Computed values

Na2BiCuCl6 (R3); r²SCAN; formation energy -1.41 eV/atom